DFT results

YNiSi2 (Cmcm), (100) surface, ending in YNiSi2 over YNiSi2
functional: r2SCAN
work function: 4.20 eV